Computed values

Au1 Cl3 Fr4 [#65], neutral francium self-interstitial, 32-atom cell, from the pure elements / rVV10 (remark: doubtful: it includes the strain energy of another functional's geometry) / formation energy 1.13 eV
Al1 Ge1 La1 [#194] / DFT-r2SCAN / states at the Fermi level 0.28 per eV per atom
I-42d AgAlS2(101)/Fd-3m Ge(110) interface / r2SCAN+rVV10 / work of separation 1.05 J/m² / shortest distance across 2.33 Å / interface dipole 0.30 eV
Ba2SiS4 [P21/m], at 600 K / r2SCAN+rVV10 / cubic forces at classical thermal displacements percent of harmonic 25 / four phonon percent of heat carrying phonons scattering 16 / tunnelling percent of conductivity 22
olivine Tm2ZnS4 / DFT-r2SCAN / mean phonon frequency (Tm) 102 cm-1 / mean phonon frequency (Zn) 147 cm-1 / mean phonon frequency (S) 244 cm-1
Al9 Nb4 Ni1 Ru2 [#99] / PET-OMat-S (machine-learned potential) / lowest optical phonon at the zone centre (negative if imaginary) 46.39 cm⁻¹
Cu1 F9 Mn2 [#164] / r2SCAN+U / magnetisation 0.43 T / spin polarisation at Fermi level 100 %
Al1 Eu1 O6 Te1 [#149] / DFT-HSE06 / calculated least direct gap 3.36 eV